When AgSn4Se8 (R-3m) is calculated with r2SCAN+rVV10, the colour parameter L* is 62, the a* coordinate in CIELAB color space is -2, the CIE 1976 b* coordinate is -3 and the CIELAB chroma C* is 3.
When ZrNiPdSn (F-43m) is calculated with r2SCAN meta-GGA, the colour parameter L* is 73, the a* coordinate in CIELAB color space is -1, the CIE 1976 b* coordinate is 2 and the CIELAB chroma C* is 3.
We ran r2SCAN+rVV10 on CsBiN (C2/m) and found that its colour parameter L* is 59, its a* coordinate in CIELAB color space is 2, its CIE 1976 b* coordinate is 3 and its CIELAB chroma C* is 3.
We ran r2SCAN meta-GGA on DyZn (Pm-3m) and found that its colour parameter L* is 77, its a* coordinate in CIELAB color space is 1, its CIE 1976 b* coordinate is 2 and its CIELAB chroma C* is 2.
When SrPd4Ag (F-43m) is calculated with r2SCAN meta-GGA, the colour parameter L* is 79, the a* coordinate in CIELAB color space is -2, the CIE 1976 b* coordinate is 4 and the CIELAB chroma C* is 5.
When La3Au4Zn2 (C2/m) is calculated with r2SCAN meta-GGA, the colour parameter L* is 82, the a* coordinate in CIELAB color space is 5, the CIE 1976 b* coordinate is 12 and the CIELAB chroma C* is 13.
We ran r2SCAN meta-GGA on La4Ni3Pd (Pmm2) and found that its colour parameter L* is 79, its a* coordinate in CIELAB color space is 0.00, its CIE 1976 b* coordinate is 3 and its CIELAB chroma C* is 3.
When Ca4LaZn5 (P4/mmm) is calculated with r2SCAN meta-GGA, the colour parameter L* is 80, the a* coordinate in CIELAB color space is -1, the CIE 1976 b* coordinate is -1 and the CIELAB chroma C* is 2.
We ran r2SCAN meta-GGA on Y5Sn3 (P63/mcm) and found that its colour parameter L* is 75, its a* coordinate in CIELAB color space is 0.00, its CIE 1976 b* coordinate is 3 and its CIELAB chroma C* is 3.
When Ca2AuGa3Al4 (P-4m2) is calculated with r2SCAN meta-GGA, the colour parameter L* is 80, the a* coordinate in CIELAB color space is -1, the CIE 1976 b* coordinate is -3 and the CIELAB chroma C* is 3.
We ran r2SCAN meta-GGA on K3Au5Tl (Imma) and found that its colour parameter L* is 77, its a* coordinate in CIELAB color space is 4, its CIE 1976 b* coordinate is 0.00 and its CIELAB chroma C* is 4.
We ran r2SCAN meta-GGA on TiRhGe (Pnma) and found that its colour parameter L* is 79, its a* coordinate in CIELAB color space is 1, its CIE 1976 b* coordinate is 2 and its CIELAB chroma C* is 2.
We ran r2SCAN meta-GGA on NbCoAl2 (P4/mmm) and found that its colour parameter L* is 76, its a* coordinate in CIELAB color space is 1, its CIE 1976 b* coordinate is 0.00 and its CIELAB chroma C* is 1.
We ran r2SCAN meta-GGA on Pu5Os3 (I4/mcm) and found that its colour parameter L* is 81, its a* coordinate in CIELAB color space is 0.00, its CIE 1976 b* coordinate is 2 and its CIELAB chroma C* is 2.
We ran r2SCAN meta-GGA on HfNi4Zn (F-43m) and found that its colour parameter L* is 78, its a* coordinate in CIELAB color space is 6, its CIE 1976 b* coordinate is 4 and its CIELAB chroma C* is 7.
We ran r2SCAN meta-GGA on Pd2PtAu (R3m) and found that its colour parameter L* is 85, its a* coordinate in CIELAB color space is 0.00, its CIE 1976 b* coordinate is 2 and its CIELAB chroma C* is 2.